- chalcopyrite cadmium germanium diphosphide, electrons: HSE06+SOC S at carrier concentration 1e+18 cm⁻³ and T = 900 K -513 uV/K, S at carrier concentration 1e+19 cm⁻³ and T = 900 K -339 uV/K, S at carrier concentration 1e+20 cm⁻³ and T = 900 K -233 uV/K, S at carrier concentration 1e+21 cm⁻³ and T = 900 K -125 uV/K
- RaAgF4 (I4/mcm): r²SCAN enthalpy of formation -2.71 eV atom⁻¹
- Tl2Au4S3 (Pmmn): r²SCAN shifted to the HSE06 gap refractive index along the a axis at 589 nm 3.97, n_b(589 nm) 3.56, refractive index for 589 nm light polarised parallel to the c-axis 3.80
- CsCaPmBr6 (P-31c): HSE (remark: 4f levels left out) calculated direct band gap 5.75 eV
- ZnGa (P4/mmm): r²SCAN ε_1 at 633 nm -49, imaginary dielectric function ε_2(633 nm) 28
- Ti3Rh2Zn (P4/mmm): r²SCAN number of electrons in occupied 3d states per Ti atom 2.9, occupied Ti 3d band center relative to the Fermi level -2.35 eV, number of electrons in occupied 4d states per Rh atom 8.3, occupied Rh 4d band center relative to the Fermi level -3.58 eV, number of electrons in occupied 3d states per Zn atom 9.9, occupied Zn 3d band center relative to the Fermi level -7.53 eV
- Pb2Y4N3 (P-3m1): r²SCAN ρ_calc 7.70 g/cm^3, cohesive energy 5.41 eV atom⁻¹, DOS at the Fermi level 0.32 per eV per atom
- Cd3HgS4 (P-43m): r²SCAN ρ_calc 5.394 g/cm^3, mean nearest-neighbor separation 2.550 angstrom, unit cell dimension a 5.897 angstrom, average distance from Cd to its 4 nearest neighbors 2.547 angstrom, average distance from Hg to its 4 nearest neighbors 2.572 angstrom
- YAlSe3 (Ama2): r²SCAN and r²SCAN+rVV10 (remark: signs depend on the cell's orientation) electrooptic constant r33 3.01 pm/V, electrooptic constant r23 -1.45 pm/V, electrooptic constant r51 -0.88 pm/V, electrooptic constant r13 -0.78 pm/V, electrooptic constant r42 -0.28 pm/V
- alpha-gallium mononitride, complex of substitutional P on the N site and H in an interstitial position (P_N–H_i): r²SCAN (+/−) transition level above the valence band 2.07 eV
- diantimony triselenide (P21/m): r²SCAN+SOC r²SCAN energy gap with spin-orbit interaction 0.24 eV [experiment: Sb2Se3 (phase not stated): band gap = 1.2 eV (direct, approximate value)]
- trigonal Ho2O2Se (0001) covered by tetragonal CuGaSe2 (110): r²SCAN+rVV10 separation work 0.550 J/m², shortest nearest-neighbour distance across the interface 1.87 angstrom, interface dipole potential 1.12 eV
- SrPbZn2F8 (I-4): r²SCAN energy above hull (E_hull) 23 meV per atom, cohesive energy 4.19 eV atom⁻¹, ρ_calc 5.46 g/cm^3, E_form (SOC) -2.943 eV atom⁻¹
- Ba6RhO (P-31m): r²SCAN+rVV10 cohesive energy 3.48 eV atom⁻¹, ρ_calc 4.23 g/cm^3
- Sc4Ir7Ge6 (Im-3m): r²SCAN unscreened Drude plasma energy 2.57 eV, solar absorptance α_s (opaque) 53 %, VLT (10 nm film) 17 %, absorptive part ε_2 of the interband dielectric function averaged from 800 to 2500 nm 10
- W2Zr3C5 (R-3m): PET-OMat-S (machine-learned potential) atomic volume 11.9 A^3/atom